{"formula": "Mn4B (manganese boride)", "sg": "I4/mcm", "xc": "r2SCAN meta-GGA", "cell volume [Å³]": 464.8, "number of atoms in the cell": 40}
{"formula": "orthorhombic tridymite (silicon dioxide)", "sg": "C222_1", "xc": "non-SCC DFTB (tight binding)", "cell volume [Å³]": 333.8, "number of formula units Z": 8, "volume per atom [Å³]": 13.91}
{"formula": "Ba4Sr3MgGe4 (barium strontium magnesium germanide)", "sg": "Pm", "xc": "DFT (PBEsol)", "cell volume (Z = 1) [Å³]": 396.9, "volume per atom [Å³]": 33.07}
{"formula": "intermetallic BaBi2", "sg": "P2_1/m", "xc": "r2SCAN+SOC", "cell volume [Å³]": 231.2, "number of formula units Z": 2, "volume per atom [Å³]": 38.53}
{"formula": "intermetallic CaPd6Sn", "sg": "P6_3/mmc", "xc": "r2SCAN meta-GGA", "cell volume (16 atoms) [Å³]": 262.6, "volume per atom [Å³]": 16.41}
{"formula": "LaAuO2 (lanthanum gold oxide)", "sg": "P2/c", "xc": "optPBE-vdW", "cell volume [Å³]": 149.6, "number of formula units Z": 2}
{"formula": "MgCd2HgS4 (magnesium cadmium mercury sulfide)", "sg": "Cm", "xc": "DFT (PBEsol)", "cell volume [Å³]": 389.1, "number of formula units Z": 2, "volume per atom [Å³]": 24.32}
{"formula": "La17TmSc6O36", "sg": "P1", "xc": "HSE06 hybrid DFT", "cell volume (60 atoms) [Å³]": 973.8, "volume per atom [Å³]": 16.23}
{"formula": "trimanganese silicide", "sg": "R-3m", "xc": "HSE06 hybrid DFT", "remark": "doubtful", "cell volume (hexagonal axes) [Å³]": 192.1, "number of formula units Z": 3}
{"formula": "Nd3FeO6 (neodymium iron oxide)", "sg": "Cmc2_1", "xc": "r2SCAN meta-GGA", "cell volume [Å³]": 598.4, "number of atoms in the cell": 40}
{"formula": "intermetallic CuIn", "sg": "P-6m2", "xc": "MACE-MPA-0 (machine-learned potential)", "cell volume (Z = 1) [Å³]": 36.97, "volume per atom [Å³]": 18.49}
{"formula": "Al2GeV2O10", "sg": "Cmcm", "xc": "r2SCAN+U", "cell volume (Z = 8) [Å³]": 1291}
{"formula": "Hf3Ir2PdGaAl2", "sg": "Amm2", "xc": "PET-MAD-S 1.6 (machine-learned potential)", "cell volume [Å³]": 302.3, "number of atoms in the cell": 18, "volume per atom [Å³]": 16.79}
{"formula": "I2N2O6", "sg": "C2", "xc": "r2SCAN+D4", "cell volume [Å³]": 415.4, "number of formula units Z": 2, "volume per atom [Å³]": 20.77}
{"formula": "YAlO3", "sg": "Imma", "xc": "DFT (PBEsol)", "cell volume [Å³]": 201.5, "number of atoms in the cell": 20, "volume per atom [Å³]": 10.07}
{"formula": "Cd3O10Se3", "sg": "P2_1", "xc": "r2SCAN meta-GGA", "cell volume (32 atoms) [Å³]": 460.2}
{"formula": "AlMoO4 (aluminum molybdenum oxide)", "sg": "Cmmm", "xc": "r2SCAN+U", "cell volume [Å³]": 120.0, "number of formula units Z": 2}
{"formula": "Hf2S3 (hafnium sulfide)", "sg": "C2/m", "xc": "DFT (PBEsol)", "cell volume [Å³]": 381.0, "number of formula units Z": 4}
{"formula": "inverse spinel FeMn2O4", "sg": "Imma", "xc": "r2SCAN meta-GGA", "cell volume (Z = 4) [Å³]": 305.2, "volume per atom [Å³]": 10.90}
{"formula": "CdCN2", "sg": "I-4m2", "xc": "DFT (PBEsol)", "cell volume [Å³]": 132.2, "number of formula units Z": 2, "volume per atom [Å³]": 16.53}
{"formula": "Ge3N8Si3", "sg": "Pm", "xc": "MACE-MPA-0 (machine-learned potential)", "cell volume (14 atoms) [Å³]": 162.3}
{"formula": "GePb3Se4", "sg": "Pm-3m", "xc": "r2SCAN+rVV10", "cell volume [Å³]": 219.6, "number of atoms in the cell": 8}
{"formula": "Na2ZnSnS4 (sodium zinc tin sulfide)", "sg": "I-42m", "xc": "DFT-LDA", "cell volume (16 atoms) [Å³]": 375.8}
{"formula": "AsLa2O2SbZn2", "sg": "Pmma", "xc": "HSE06 hybrid DFT", "cell volume [Å³]": 326.2, "number of atoms in the cell": 16}